Formula, Space group, System, Functional, Remark, Result
Gd2Ir2Be, "Immm, No. 71", -, r2SCAN, -, first-neighbor distance r(Ir–Be) 2.36 Å; first-neighbor distance r(Gd–Ir) 2.94 Å
orthorhombic CuGeO3, "Pmma, No. 51", at 300 kelvin, r²SCAN+rVV10, -, median group speed of heat-carrying modes in the direction of best heat conduction 3.1 km s⁻¹; median τ of heat-carrying phonons along the κ_max direction 4.7 ps
ScTaFe4, F-43m, -, r2SCAN, -, shortest Fe–Fe distance 2.45 Å; first-neighbor distance r(Sc–Fe) 2.88 Å; first-neighbor distance r(Ta–Fe) 2.88 Å
La2YRhO6, "P21/c, No. 14", point defect H_{i}, r²SCAN with HSE06 band edges, further charges may be stable, trap level Et − Ev (+1/-1) 2.27 eV; trap depth Ec − Et (+1/-1) 1.36 eV